DFT results

Ca2UCdO6 [Fm-3m] was studied in r2SCAN, where its cell volume equals 605.3 Å³ and its number of atoms in the cell equals 40.
HfS2 [Pbcn] was studied in r2SCAN, where its unit cell volume (Z = 4) equals 263.9 Å³ and its volume per atom equals 21.99 Å³.
CaSn5 [No. 191] was studied in r2SCAN, where its volume of the unit cell (6 atoms) equals 163.6 Å³ and its volume per atom equals 27.26 Å³.
Within r2SCAN, ScInO2 [No. 166] is found to have a conventional cell volume (hexagonal axes) of 171.6 Å³, a number of formula units Z of 3 and a volume per atom of 14.30 Å³.
Within HSE06, Sr9Ta5TeO24 [No. 1] is found to have a unit cell volume (78 atoms) of 1222 Å³.
Within r2SCAN, Ta3MoSiP3 [No. 38] is found to have a unit cell volume of 250.2 Å³ and a number of formula units Z of 2.
Within r2SCAN, Sr2BeO3 [No. 64] is found to have a cell volume V of 636.5 Å³ and a number of atoms in the cell of 48.
Mg3Zn3S5Se [P3m1] was studied in PET-OMAD-S (machine-learned potential), where its unit cell volume (12 atoms) equals 256.6 Å³.
Pb2ZnTcO6 [No. 87] was studied in PBEsol, where its unit cell volume (20 atoms) equals 245.9 Å³.
Within r2SCAN, ReB [No. 141] is found to have a cell volume V of 161.1 Å³, a number of formula units Z of 8 and a volume per atom of 10.07 Å³.
HgZnTe2 [No. 115] was studied in r2SCAN+rVV10, where its cell volume equals 125.0 Å³ and its number of formula units Z equals 1.
Within PBEsol, CuAgBiF8 [No. 8] is found to have a volume of the conventional unit cell of 331.5 Å³ and a number of formula units Z of 2.
Within r2SCAN, Sr5CoP4 [No. 65] is found to have a unit cell volume of 1220 Å³ and a number of formula units Z of 4.
ThOS [P4/nmm] was studied in HSE06, where its unit cell volume (6 atoms) equals 105.8 Å³ and its volume per atom equals 17.64 Å³.
Cu3BiTe4 [No. 42] was studied in PBEsol, where its volume of the conventional unit cell (Z = 4) equals 889.4 Å³ and its volume per atom equals 27.79 Å³.
Within r2SCAN, Sr2LuNbO6 [No. 14] is found to have a cell volume (Z = 2) of 275.4 Å³ and a volume per atom of 13.77 Å³.
Y2Ni12P7 [No. 174] was studied in PBE, where its unit cell volume (Z = 1) equals 260.0 Å³ and its volume per atom equals 12.38 Å³.
Within r2SCAN+D3(BJ), Cd2Ge [Fm-3m] is found to have a volume of the unit cell of 273.9 Å³ and a number of formula units Z of 4.
Within LDA, Ru2Ir3Ag [No. 123] is found to have a unit cell volume of 84.18 Å³ and a number of atoms in the cell of 6.
Within PBEsol, FeCo [No. 38] (remark: doubtful) is found to have a volume of the unit cell (Z = 6) of 119.5 Å³ and a volume per atom of 9.959 Å³.
Ag2GeS3 [No. 14] was studied in r2SCAN+rVV10, where its cell volume V equals 538.6 Å³ and its number of formula units Z equals 4.
Ba4HfO6 [No. 167] was studied in PBEsol, where its conventional cell volume (hexagonal axes) equals 1185 Å³ and its number of atoms in the cell equals 66.
Cd5S2Se2Te [No. 119] was studied in PBEsol, where its unit cell volume equals 559.1 Å³ and its number of formula units Z equals 2.
Within PBEsol, aluminum phosphide [No. 136] is found to have a unit-cell volume (8 atoms) of 171.4 Å³.